Computed values

| Crystal | Space group | Method | Result |
|---|---|---|---|
| InFeLa$_3$ | Pm$\bar{3}$m, #221 | r2SCAN meta-GGA | hull distance 152 meV/atom; cohesive energy (E$_{coh}$) 3.93 eV per atom; DOS at the Fermi level 0.90 per eV per atom; unenhanced Sommerfeld coefficient γ 10.55 mJ/(mol K²); density 6.73 g/cm³ |
| BiAuCaSr | F$\bar{4}$3m, #216 | r2SCAN meta-GGA | lowest ω$_{opt}$(Γ) (< 0 if imaginary) 38.06 1/cm; mean linear thermal expansivity at 300 K 24.00 ppm/°C; mode-averaged Grüneisen parameter at T = 300 K 2.194; C$_p$(300 K) 102.64 J/(mol K); absolute entropy at 298.15 K 206.08 J/(mol K) |